DFT results

compound; space group; functional; result
CaAsP2; P-1; r²SCAN; "rms vibrational amplitude of P in the a direction at 298 K 0.088 Å; r.m.s. amplitude of vibration of phosphorus parallel to the b axis at 298 K 0.094 Å; root-mean-square displacement of phosphorus along the c axis at 298 K 0.102 Å"
orthorhombic cesium sulfate; -; r²SCAN; "rms vibrational amplitude of O in the a direction at 298 K 0.163 Å; r.m.s. amplitude of vibration of oxygen parallel to the b axis at 298 K 0.157 Å; root-mean-square displacement of oxygen along the c axis at 298 K 0.157 Å"
SrNiIn4; Cmcm; r²SCAN; "rms vibrational amplitude of Sr in the a direction at 298 K 0.098 Å; r.m.s. amplitude of vibration of strontium parallel to the b axis at 298 K 0.096 Å; root-mean-square displacement of strontium along the c axis at 298 K 0.106 Å; rms vibrational amplitude of Ni in the a direction at 298 K 0.096 Å; r.m.s. amplitude of vibration of nickel parallel to the b axis at 298 K 0.097 Å; root-mean-square displacement of nickel along the c axis at 298 K 0.095 Å"
Cd3SiO5 (tricadmium silicate); P4/nmm; r²SCAN; "root-mean-square displacement of cadmium along the c axis at 298 K 0.094 Å; Cd RMS displacement ⊥ c at 298 K 0.095 Å; root-mean-square displacement of silicon along the c axis at 298 K 0.070 Å; Si RMS displacement ⊥ c at 298 K 0.066 Å; root-mean-square displacement of oxygen along the c axis at 298 K 0.090 Å; O RMS displacement ⊥ c at 298 K 0.094 Å"
Ca2MgSb2; Cmc21; r2SCAN+rVV10; "rms vibrational amplitude of Sb in the a direction at 298 K 0.091 Å; r.m.s. amplitude of vibration of antimony parallel to the b axis at 298 K 0.104 Å; root-mean-square displacement of antimony along the c axis at 298 K 0.141 Å"
Ba2SiN2; Cmce; r²SCAN; "rms vibrational amplitude of Ba in the a direction at 298 K 0.110 Å; r.m.s. amplitude of vibration of barium parallel to the b axis at 298 K 0.101 Å; root-mean-square displacement of barium along the c axis at 298 K 0.106 Å; rms vibrational amplitude of Si in the a direction at 298 K 0.120 Å; r.m.s. amplitude of vibration of silicon parallel to the b axis at 298 K 0.091 Å; root-mean-square displacement of silicon along the c axis at 298 K 0.101 Å"
NiGe(BO3)2; R-3; r2SCAN+U; "root-mean-square displacement of nickel along the c axis at 298 K 0.065 Å; Ni RMS displacement ⊥ c at 298 K 0.060 Å; root-mean-square displacement of germanium along the c axis at 298 K 0.056 Å; Ge RMS displacement ⊥ c at 298 K 0.050 Å; root-mean-square displacement of boron along the c axis at 298 K 0.070 Å; B RMS displacement ⊥ c at 298 K 0.057 Å"
Y2Cu2O5; C2/m; r²SCAN; "rms vibrational amplitude of Y in the a direction at 298 K 0.079 Å; r.m.s. amplitude of vibration of yttrium parallel to the b axis at 298 K 0.082 Å; root-mean-square displacement of yttrium along the c axis at 298 K 0.079 Å; rms vibrational amplitude of Cu in the a direction at 298 K 0.092 Å; r.m.s. amplitude of vibration of copper parallel to the b axis at 298 K 0.064 Å; root-mean-square displacement of copper along the c axis at 298 K 0.073 Å"
MgTi2O5; C2/c; r²SCAN; "rms vibrational amplitude of O in the a direction at 298 K 0.075 Å; r.m.s. amplitude of vibration of oxygen parallel to the b axis at 298 K 0.069 Å; root-mean-square displacement of oxygen along the c axis at 298 K 0.073 Å"
Cu2MnAlTe4; I-42m; r2SCAN+rVV10; "root-mean-square displacement of copper along the c axis at 298 K 0.139 Å; Cu RMS displacement ⊥ c at 298 K 0.134 Å; root-mean-square displacement of manganese along the c axis at 298 K 0.130 Å; Mn RMS displacement ⊥ c at 298 K 0.129 Å; root-mean-square displacement of aluminum along the c axis at 298 K 0.119 Å; Al RMS displacement ⊥ c at 298 K 0.124 Å"
CuZnF4; C2/c; r²SCAN; "rms vibrational amplitude of F in the a direction at 298 K 0.110 Å; r.m.s. amplitude of vibration of fluorine parallel to the b axis at 298 K 0.123 Å; root-mean-square displacement of fluorine along the c axis at 298 K 0.110 Å"
Sr4MgSi2N6; Fddd; r²SCAN; "rms vibrational amplitude of Sr in the a direction at 298 K 0.095 Å; r.m.s. amplitude of vibration of strontium parallel to the b axis at 298 K 0.080 Å; root-mean-square displacement of strontium along the c axis at 298 K 0.087 Å; rms vibrational amplitude of Mg in the a direction at 298 K 0.070 Å; r.m.s. amplitude of vibration of magnesium parallel to the b axis at 298 K 0.097 Å; root-mean-square displacement of magnesium along the c axis at 298 K 0.078 Å"
Sr3Al2P4; C2/c; r²SCAN; "rms vibrational amplitude of Sr in the a direction at 298 K 0.098 Å; r.m.s. amplitude of vibration of strontium parallel to the b axis at 298 K 0.093 Å; root-mean-square displacement of strontium along the c axis at 298 K 0.120 Å; rms vibrational amplitude of Al in the a direction at 298 K 0.087 Å; r.m.s. amplitude of vibration of aluminum parallel to the b axis at 298 K 0.082 Å; root-mean-square displacement of aluminum along the c axis at 298 K 0.090 Å"
Al(OH)3; P212121; r²SCAN; "rms vibrational amplitude of H in the a direction at 298 K 0.141 Å; r.m.s. amplitude of vibration of hydrogen parallel to the b axis at 298 K 0.134 Å; root-mean-square displacement of hydrogen along the c axis at 298 K 0.132 Å"
Sr2MnO3F; P4/nmm; r2SCAN+U; "root-mean-square displacement of strontium along the c axis at 298 K 0.073 Å; Sr RMS displacement ⊥ c at 298 K 0.081 Å; root-mean-square displacement of manganese along the c axis at 298 K 0.070 Å; Mn RMS displacement ⊥ c at 298 K 0.055 Å; root-mean-square displacement of oxygen along the c axis at 298 K 0.097 Å; O RMS displacement ⊥ c at 298 K 0.081 Å"
spodiosite-type Ca2(AsO4)Cl; -; r²SCAN; "rms vibrational amplitude of O in the a direction at 298 K 0.096 Å; r.m.s. amplitude of vibration of oxygen parallel to the b axis at 298 K 0.092 Å; root-mean-square displacement of oxygen along the c axis at 298 K 0.101 Å; rms vibrational amplitude of Cl in the a direction at 298 K 0.123 Å; r.m.s. amplitude of vibration of chlorine parallel to the b axis at 298 K 0.137 Å; root-mean-square displacement of chlorine along the c axis at 298 K 0.101 Å"
K2NaGaAs2; Ibam; r2SCAN+rVV10; "rms vibrational amplitude of Ga in the a direction at 298 K 0.109 Å; r.m.s. amplitude of vibration of gallium parallel to the b axis at 298 K 0.112 Å; root-mean-square displacement of gallium along the c axis at 298 K 0.100 Å; rms vibrational amplitude of As in the a direction at 298 K 0.112 Å; r.m.s. amplitude of vibration of arsenic parallel to the b axis at 298 K 0.119 Å; root-mean-square displacement of arsenic along the c axis at 298 K 0.103 Å"
Tm2OS2; P21/c; r²SCAN; "rms vibrational amplitude of Tm in the a direction at 298 K 0.075 Å; r.m.s. amplitude of vibration of thulium parallel to the b axis at 298 K 0.072 Å; root-mean-square displacement of thulium along the c axis at 298 K 0.074 Å; rms vibrational amplitude of O in the a direction at 298 K 0.076 Å; r.m.s. amplitude of vibration of oxygen parallel to the b axis at 298 K 0.075 Å; root-mean-square displacement of oxygen along the c axis at 298 K 0.076 Å"
Mn(N2H5)2(SO4)2 (manganese hydrazinium sulfate); P-1; r2SCAN+U+rVV10; "rms vibrational amplitude of O in the a direction at 298 K 0.129 Å; r.m.s. amplitude of vibration of oxygen parallel to the b axis at 298 K 0.128 Å; root-mean-square displacement of oxygen along the c axis at 298 K 0.140 Å"
Ba6TeS4; Cmcm; r2SCAN+rVV10; "rms vibrational amplitude of Ba in the a direction at 298 K 0.104 Å; r.m.s. amplitude of vibration of barium parallel to the b axis at 298 K 0.113 Å; root-mean-square displacement of barium along the c axis at 298 K 0.115 Å; rms vibrational amplitude of Te in the a direction at 298 K 0.102 Å; r.m.s. amplitude of vibration of tellurium parallel to the b axis at 298 K 0.127 Å; root-mean-square displacement of tellurium along the c axis at 298 K 0.156 Å"
Ba3(BO3)P; P63/mmc; r²SCAN; "root-mean-square displacement of barium along the c axis at 298 K 0.114 Å; Ba RMS displacement ⊥ c at 298 K 0.102 Å; root-mean-square displacement of boron along the c axis at 298 K 0.107 Å; B RMS displacement ⊥ c at 298 K 0.077 Å; root-mean-square displacement of phosphorus along the c axis at 298 K 0.104 Å; P RMS displacement ⊥ c at 298 K 0.114 Å"
CrVS3; P21/m; r²SCAN; "rms vibrational amplitude of Cr in the a direction at 298 K 0.073 Å; r.m.s. amplitude of vibration of chromium parallel to the b axis at 298 K 0.068 Å; root-mean-square displacement of chromium along the c axis at 298 K 0.077 Å; rms vibrational amplitude of V in the a direction at 298 K 0.089 Å; r.m.s. amplitude of vibration of vanadium parallel to the b axis at 298 K 0.075 Å; root-mean-square displacement of vanadium along the c axis at 298 K 0.080 Å"
Cs2Hg3Se4; Ibam; r2SCAN+rVV10; "rms vibrational amplitude of Cs in the a direction at 298 K 0.183 Å; r.m.s. amplitude of vibration of cesium parallel to the b axis at 298 K 0.148 Å; root-mean-square displacement of cesium along the c axis at 298 K 0.175 Å; rms vibrational amplitude of Hg in the a direction at 298 K 0.155 Å; r.m.s. amplitude of vibration of mercury parallel to the b axis at 298 K 0.205 Å; root-mean-square displacement of mercury along the c axis at 298 K 0.162 Å"